Calculations on BaZn2 (space group Imma, no. 74) with r2SCAN yield a permittivity at 633 nm (ε1) of -0.56 and a permittivity at 633 nm (ε2) of 17.
Calculations on Cu3Al (space group Pm-3n) with r2SCAN yield a permittivity at 633 nm (ε1) of 11 and a permittivity at 633 nm (ε2) of 34.
Calculations on Ta5N6 (space group P6_3/mcm, no. 193) with r2SCAN yield a permittivity at 633 nm (ε1) of 6.2 and a permittivity at 633 nm (ε2) of 20.
Calculations on NbRh6Sn (space group P4/mmm, no. 123) with r2SCAN yield a permittivity at 633 nm (ε1) of 5.0 and a permittivity at 633 nm (ε2) of 38.
With r2SCAN, we obtain for La2CuZn4Si3 (space group P-4m2, no. 115) a permittivity at 633 nm (ε1) of 5.0 and a permittivity at 633 nm (ε2) of 24.
With r2SCAN, we obtain for LaRhSi2 (space group R-3m, no. 166) a permittivity at 633 nm (ε1) of 1.8 and a permittivity at 633 nm (ε2) of 11.
Calculations on Y2NbRu3 (space group Cmmm) with r2SCAN yield a permittivity at 633 nm (ε1) of 3.8 and a permittivity at 633 nm (ε2) of 22.
With r2SCAN, we obtain for Li(O2)4 (space group R-3m, no. 166) a permittivity at 633 nm (ε1) of 1.9 and a permittivity at 633 nm (ε2) of 0.02.
Calculations on Mg5Ga5Sn (space group P-6m2, no. 187) with r2SCAN yield a permittivity at 633 nm (ε1) of -35 and a permittivity at 633 nm (ε2) of 33.
With r2SCAN, we obtain for BaHfCuAs3 (space group Cmcm) a permittivity at 633 nm (ε1) of 5.5 and a permittivity at 633 nm (ε2) of 8.9.
Calculations on Ba3AgZn2 (space group P4/mmm, no. 123) with r2SCAN yield a permittivity at 633 nm (ε1) of -0.52 and a permittivity at 633 nm (ε2) of 8.5.
Calculations on LaCu4 (space group I-4m2, no. 119) with r2SCAN yield a permittivity at 633 nm (ε1) of -9.5 and a permittivity at 633 nm (ε2) of 13.